According to r2SCAN, harmonic, tetragonal copper zinc tin sulphide (I-42m) has an ω_max (r2SCAN) of 358 cm⁻¹, a r2SCAN frequency of the softest cell-doubling mode (imaginary shown as negative) of 58 cm⁻¹, an ω_upper/ω_lower of the lowest phonon gap (r2SCAN, 1 if none) of 1.43, an RMS displacement of Sn along one axis at 0 K (r2SCAN) of 0.0379 Å, a Sn phonon band center from r2SCAN of 141 cm⁻¹ and a ⟨F⟩_Sn (r²SCAN) of 206 N/m.